DFT results

formula	symmetry	case	functional	remark	result	measured
distrontium germanide	Fm-3m, No. 225	-0.5% uniaxial strain along [111]	HSE	-	theoretical minimum vertical band gap 0.755 eV	-
MgPt7	Fm-3m	-	r²SCAN	-	nearest-neighbour bond length d(Mg–Pt) 2.78 Å; minimum Pt–Pt interatomic distance 2.78 Å	-
YAsTe	Pnma, No. 62	+3% shear strain between [001] and [100]	TASK	doubtful: the cells may differ in a second way, such as a distortion that only some of them made, so their differences needn't come from the stated change	R at 589 nm 39.40 %; refractive index at 589 nm 3.951; extinction coefficient at 589 nm 1.252; refractive index at 193 nm 1.627; extinction coefficient at 193 nm 2.280	-
Zn2CoSi	P4_2/mnm, No. 136	-	r²SCAN	-	density 6.20 g/cm3; energy relative to competing phases 193 meV/atom; cohesion energy 3.13 eV atom⁻¹; D(E_F) 0.07 per eV per atom	-
AgZr4	I4/mmm, No. 139	-	r²SCAN	-	bulk modulus 98 GPa	-
Al10Rh2La	Cmcm, No. 63	-	r²SCAN	-	C11 225 GPa; C12 63.5 GPa; C13 69.5 GPa; C22 239 GPa; C23 58.5 GPa; C33 206 GPa	-
SrPt2Ag3	P6/mmm	-	GGA-PBEsol	-	product of resistivity and electron mean free path in the ab plane 17.43 10⁻¹⁶ Ω m²; c-axis resistivity scaling figure of merit (ρ_0λ) 10.44 10⁻¹⁶ Ω m²; polycrystalline Poisson's ratio ν (Hill average) 0.323; longitudinal sound velocity v_l (polycrystalline) 3.905 km/s; polycrystalline transverse sound velocity 1.998 km/s; θ_D^el 247.1 K	-
BaCaBiF	P4/nmm	-	HSE	-	lowest optical phonon frequency at Γ (imaginary shown as negative) 38.09 cm⁻¹	-
2H delafossite copper aluminum dioxide	-	-	r²SCAN	-	specific heat c_v at 298 K 0.571 kJ/(kg K)	-
PaInMnO6	P312, No. 149	-	r2SCAN+U shifted to the HSE06 gap	-	optical absorption edge at 1 μm⁻¹ (direct transitions only) 3.64 eV; theoretical absorption onset energy minus bandgap 0.12 eV; optical absorption edge at 10 μm⁻¹ (direct transitions only) 3.90 eV; α_dir(589 nm) 0.00 per μm; ideal PCE at 0.5 μm absorber thickness (direct transitions only) 0.7 %	-
V2CrGaO6	R3, No. 146	-	r2SCAN+U	-	electron eff. mass (ab plane) 5.7 m_0; m_e* along c 2.4 m_0	-
burnt lime	P6_3/mmc, No. 194	-	HSE	-	theoretical band gap E_g 5.56 eV	CaO (rocksalt, Fm-3m): band gap 6.9 eV